Q: What does LDA+SOC give for Sb4Te3 (R-3m, #166)?
A: The conventional cell volume (hexagonal axes, 21 atoms) is 637.1 Å³.

Q: What does r2SCAN give for LuBiTa2O8 (I-4, #82)?
A: The conventional cell volume (Z = 2) is 302.6 Å³ and the volume per atom is 12.61 Å³.

Q: What does LDA give for HgBeS2 (P63mc, #186)?
A: The unit cell volume (8 atoms) is 149.9 Å³.

Task: estimate the PET-OMat-S (machine-learned potential) result for Ru2Si (P63/mmc, #194).
Answer: conventional cell volume 80.43 Å³, number of formula units Z 2 and volume per atom 13.41 Å³

Task: estimate the PBEsol result for chalcopyrite LiGaSe2.
Answer: volume of the conventional unit cell 368.7 Å³ and number of atoms in the cell 16

Q: What does MACE-MPA-0 (machine-learned potential) give for Ni6BGa2 (P-62m)?
A: The conventional cell volume is 98.14 Å³, the number of atoms in the cell is 9 and the volume per atom is 10.90 Å³.

Q: What does PBEsol give for Na2SnZrSeS3 (Pm, #6)?
A: The cell volume (8 atoms) is 177.1 Å³.

Task: estimate the MACE-MPA-0 (machine-learned potential) result for Sr3NiNb2O9 (P-3m1, #164).
Answer: volume of the conventional unit cell (15 atoms) 198.8 Å³

Task: estimate the r2SCAN result for Ce2(CN2)3 (C2/m).
Answer: unit cell volume 319.4 Å³ and number of formula units Z 2

Q: What does r2SCAN give for full-Heusler LiPd2Ge?
A: The cell volume V is 219.8 Å³, the number of formula units Z is 4 and the volume per atom is 13.74 Å³.

Q: What does HSE06 give for MgCd3SeTe3 (Pm, #6)?
A: The cell volume V is 265.4 Å³ and the number of formula units Z is 1.

Q: What does r2SCAN+U give for KCoSnO4 (P2/m)?
A: The unit-cell volume (Z = 1) is 98.70 Å³.

Q: What does r2SCAN+U give for CoW3(PO4)6 (R3, #146)?
A: The volume of the unit cell (hexagonal axes, Z = 3) is 1396 Å³.

Task: estimate the GFN1-xTB (tight binding) result for InAl3As3P (P3m1).
Answer: cell volume 181.6 Å³, number of atoms in the cell 8 and volume per atom 22.70 Å³

Task: estimate the rigid-ion Morse (force field) result for MgZnSn2O6 (Cm, #8).
Answer: unit cell volume 239.9 Å³, number of formula units Z 2 and volume per atom 12.00 Å³

Q: What does r2SCAN give for TiNiCu (I4mm)?
A: The cell volume V (Z = 2) is 75.76 Å³.